DFT results

SrNb2As2 (I4/mmm, #139) / DFT-r2SCAN / colour CIELAB (L*) 72 / colour CIELAB (a*) 2 / colour CIELAB (b*) -2 / colour CIELAB (C*) 3
Pd(O2)F2 (P-1) / DFT-HSE06 / electronic permittivity 4.80 / refractive index 2.19 / birefringence 1.088 / reflectance below the gap 0.139 / electronic polarisability 8.17 Å³ per formula unit
HfNb2Pd (P4mm, #99) / DFT-r2SCAN / unscreened plasma energy of free electrons 4.57 eV / least unscreened plasma energy over polarisations 3.83 eV / lowest plasmon 12.74 eV / plasmonic quality −ε1/ε2 at 633 nm 0.26 / sunlight absorbed by an opaque piece 35 % / daylight through a 10 nm film 18 %
SrCa2Zn3 (P4/mmm, #123) / DFT-r2SCAN / states at the Fermi level per eV per atom of its element (Sr 4d) 0.79 / states at the Fermi level per eV per atom of its element (Ca 3d) 0.64 / states at the Fermi level per eV per atom of its element (Zn 3d) 0.005
MgCrO3 (Cmcm, #63) / DFT-r2SCAN / computed band gap 0.00 eV
B2 NiGa (Pm-3m) / DFT-r2SCAN / mean phonon frequency (Ni) 144 cm-1 / mean phonon frequency (Ga) 172 cm-1
samarium tribromide (SmBr3) (Cmcm, #63) / r2SCAN+rVV10 / shear modulus 15.2 GPa / Young's modulus 38.2 GPa / Poisson ratio 0.26 / density 5.56 g/cm³ / hydrostatic bulk modulus 22.2 GPa / universal anisotropy index 1.9 [measured: density = 5.4 g/cm³ (rhombic)]
Rb3Li2F6 (Fmmm) / DFT-r2SCAN / magnetisation 0.066 T / spin polarisation at Fermi level -100 %
InAlO3 (P63/mmc), Cl on O's site, site 4f at 1/3 2/3 0.09 / DFT-HSE06 / transition level above valence band (+1/0) 4.01 eV / transition level below conduction band (+1/0) 0.04 eV
fluorine interstitial at the interface between SiO2 and the Si0.75Ge0.25(001) substrate, incorporated dose: 0.83x10^14 at/cm2 / DFT-r2SCAN (remark: another sort of site lies lower; includes band bending; an idealized interface; this method failed its lab check) / potential step from the dopant (rise of SiO2's bands against Si0.75Ge0.25's) 0.14 eV
RbBBr3 (Pnnm, #58) / r2SCAN+rVV10 / volume 28.3 Å³ per atom
Ba2HfSe2S2 (I4/mmm, #139) / r2SCAN+rVV10 / highest phonon frequency 460 cm-1 / highest longitudinal phonon frequency at gamma 413 cm-1 / mean phonon frequency 137 cm-1 / Debye temperature of the mean phonon frequency 264 K / widest phonon gap 121 cm-1 / zero point energy 25.6 meV/atom